Computed values

r²SCAN+rVV10 with HSE06 band edges predicts that a vacancy on the Se sublattice (V_Se) in CuYBaTe2Se (Cmcm) (remark: further charges may be stable) has a charge-state transition level (2+/0) referenced to the VBM of 0.63 eV and a charge-state transition level (2+/0) under the CBM of 0.64 eV.
r²SCAN with HSE06 band edges gives Zr substituting for Er (Zr_Er) in MoErO4Cl (C2/m) (remark: further charges may be stable; 4f levels left out) a charge-state transition level (+/0) referenced to the VBM of 2.33 eV and a charge-state transition level (+/0) under the CBM of 1.43 eV.
DD-RSH-CAM predicts that P substituting for Se (P_Se) in Th2Se5 (Pbcn) (Wyckoff position 8d at (0.13, 0.39, 0.12)) has a charge-state transition level (0/-) referenced to the VBM of 0.00 eV and a charge-state transition level (0/-) under the CBM of 1.27 eV.
PBE0 predicts that a F–Zr defect pair (F_O–Zr_Hf) in ferroelectric orthorhombic hafnium oxide (remark: some electrons of F_O–Zr_Hf(-3) may be the host's own) has a charge-state transition level (0/3-) referenced to the VBM of 5.77 eV.
DD-RSH-CAM gives interstitial Bi in Bi3InO6 (R-3) a charge-state transition level (5+/3+) referenced to the VBM of 1.43 eV, a charge-state transition level (5+/3+) under the CBM of 2.58 eV, a charge-state transition level (3+/+) referenced to the VBM of 2.59 eV and a charge-state transition level (3+/+) under the CBM of 1.41 eV.
HSE gives Cl substituting for O (Cl_O) in columbite titanium dioxide (remark: further charges may be stable) a charge-state transition level (+/0) referenced to the VBM of 3.62 eV and a charge-state transition level (+/0) under the CBM of 0.58 eV.
DD-RSH-CAM gives a S-on-F antisite defect (S_F) in La2SrS2F4 (I4/mmm) a charge-state transition level (+/-) referenced to the VBM of 1.72 eV and a charge-state transition level (+/-) under the CBM of 1.82 eV.
DD-RSH-CAM gives a Se-on-O antisite defect (Se_O) in Tb3ONSe2 (C2/m) (remark: 4f levels left out) a charge-state transition level (2+/0) referenced to the VBM of 1.32 eV and a charge-state transition level (2+/0) under the CBM of 1.97 eV.
r²SCAN with HSE06 band edges gives a vacancy on the P sublattice (V_P) in Zn4KP3 (R-3m) (direct coordinates 0 0 0.27, Wyckoff symbol 6c) (remark: further charges may be stable) a charge-state transition level (+/0) referenced to the VBM of 1.19 eV and a charge-state transition level (+/0) under the CBM of 0.01 eV.
r²SCAN with HSE06 band edges gives Bi vacancy in Bi10O12(SeO4)3 (C2) (site 4c at 0.24 0.5 0.82) a charge-state transition level (+/3-) referenced to the VBM of 1.59 eV and a charge-state transition level (+/3-) under the CBM of 2.32 eV.
HSE predicts that a vacancy on the F sublattice (V_F) in CsSiP2O7F (P2_1) has a charge-state transition level (+/0) referenced to the VBM of 5.02 eV, a charge-state transition level (+/0) under the CBM of 2.25 eV, a charge-state transition level (0/-) referenced to the VBM of 5.53 eV and a charge-state transition level (0/-) under the CBM of 1.74 eV.
r²SCAN with HSE06 band edges gives an interstitial H atom (H_i) in Sr5Ge2N6 (C2/c) a charge-state transition level (+/-) referenced to the VBM of 2.06 eV and a charge-state transition level (+/-) under the CBM of 0.45 eV.